Ca2IrSi in R3m was studied in r²SCAN+rVV10, where its energy cost of exfoliation per unit area (ΔE<sub>exf</sub>) equals 50.0 meV/Å², its exfoliation energy equals 180 meV atom⁻¹, its density of states D(E<sub>F</sub>) of the free-standing layer equals 0.66 per eV per atom, its work function W of the 2D sheet equals 2.85 eV and its monolayer thickness excluding van der Waals radii equals 3.67 Å.